Computed values

According to PBEsol, HgAl2Te4 (space group I-4) has an elastic constant C13 of 25.02 GPa, an elastic constant C33 of 45.72 GPa, an elastic constant C44 of 25.13 GPa, a Voigt-Reuss-Hill Poisson ratio ν_VRH of 0.260, a speed of sound (longitudinal, polycrystalline) of 3.058 km/s and a polycrystalline shear wave velocity of 1.742 km/s.

According to LDA, InB2N3 (space group P3m1) has an elastic constant C13 of 122.0 GPa, an elastic constant C33 of 721.0 GPa, an elastic constant C44 of 105.5 GPa, a Voigt-Reuss-Hill Poisson ratio ν_VRH of 0.286, a speed of sound (longitudinal, polycrystalline) of 8.354 km/s and a polycrystalline shear wave velocity of 4.571 km/s.